First-principles data

When Ag2ZnAl in P2/m is calculated with r2SCAN meta-GGA, the states at the Fermi level per eV per atom of its element (Ag 4d) is 0.043, the states at the Fermi level per eV per atom of its element (Zn 3d) is 0.008 and the states at the Fermi level per eV per atom of its element (Al 3p) is 0.34.

When SrYPt10 in Pmmm is calculated with r2SCAN meta-GGA, the states at the Fermi level per eV per atom of its element (Sr 4d) is 0.13, the states at the Fermi level per eV per atom of its element (Y 4d) is 0.20 and the states at the Fermi level per eV per atom of its element (Pt 5d) is 0.65.

We ran r2SCAN meta-GGA on AlAu₂CuZn in P2₁/m and found that its states at the Fermi level per eV per atom of its element (Cu 3d) is 0.052, its states at the Fermi level per eV per atom of its element (Au 5d) is 0.052, its states at the Fermi level per eV per atom of its element (Zn 3d) is 0.005 and its states at the Fermi level per eV per atom of its element (Al 3p) is 0.26.

We ran r2SCAN meta-GGA on Bi₃CrPd₁₂ in P4/mmm and found that its states at the Fermi level per eV per atom of its element (Cr 3d) is 1.25, its states at the Fermi level per eV per atom of its element (Pd 4d) is 0.24, its states at the Fermi level per eV per atom of its element (Bi 6s) is 0.024 and its states at the Fermi level per eV per atom of its element (Bi 6p) is 0.33.